Simulation summary

| crystal | case | method | remark | result |
|---|---|---|---|---|
| amorphous WO (atomic ratio W:O = 25:75) | Ta_W center | DFT-HSE06 | this method missed its lab check; a learned potential made the glass; only 2 of 6 sites gave a value | standard deviation of the site distribution of vertical levels for the -1 to 0 transition, referenced to the valence band top 0.00 eV |
| amorphous HfO (atomic ratio Hf:O = 33.3:66.7) | Au_i center | DFT-HSE06 | this method missed its lab check; a learned potential made the glass | standard deviation of the site distribution of vertical levels for the 0 to -1 transition, referenced to the valence band top 0.40 eV; standard deviation of the site distribution of vertical levels for the -1 to 0 transition, referenced to the valence band top 0.53 eV |
| amorphous TiO (atomic ratio Ti:O = 33.3:66.7) | Ge_Ti center | DFT-HSE06 | this method missed its lab check; a learned potential made the glass; only 2 of 6 sites gave a value | standard deviation of the site distribution of vertical levels for the +1 to 0 transition, referenced to the valence band top 0.27 eV |
| amorphous SiNO (atomic ratio Si:N:O = 40:40:20) | La_Si center | DFT-HSE06 | this method missed its lab check in oxides; a learned potential made the glass; only 2 of 6 sites gave a value | standard deviation of the site distribution of vertical levels for the -1 to 0 transition, referenced to the valence band top 0.03 eV |
| amorphous SiNO (atomic ratio Si:N:O = 36.4:18.2:45.5) | Sn_Si center | DFT-HSE06 | this method missed its lab check in oxides; a learned potential made the glass; HSE06 spreads holes too much in silica | standard deviation of the site distribution of vertical levels for the 0 to -1 transition, referenced to the valence band top 0.49 eV; standard deviation of the site distribution of vertical levels for the -1 to 0 transition, referenced to the valence band top 0.75 eV; standard deviation of the site distribution of vertical levels for the -2 to -1 transition, referenced to the valence band top 0.50 eV |
| amorphous SiO (atomic ratio Si:O = 33.3:66.7) | Se_Si center | DFT-HSE06 | this method missed its lab check; a learned potential made the glass; HSE06 spreads holes too much in silica; often inside a band | standard deviation of the site distribution of vertical levels for the 0 to -1 transition, referenced to the valence band top 0.29 eV |
| amorphous LaO (atomic ratio La:O = 40:60) | Cr_La center | DFT-HSE06 | this method missed its lab check; a learned potential made the glass | standard deviation of the site distribution of vertical levels for the +3 to +2 transition, referenced to the valence band top 0.14 eV; standard deviation of the site distribution of vertical levels for the +2 to +1 transition, referenced to the valence band top 0.16 eV; standard deviation of the site distribution of vertical levels for the +1 to +2 transition, referenced to the valence band top 0.15 eV; standard deviation of the site distribution of vertical levels for the +1 to 0 transition, referenced to the valence band top 0.31 eV; standard deviation of the site distribution of vertical levels for the 0 to +1 transition, referenced to the valence band top 0.19 eV; standard deviation of the site distribution of vertical levels for the 0 to -1 transition, referenced to the valence band top 0.39 eV |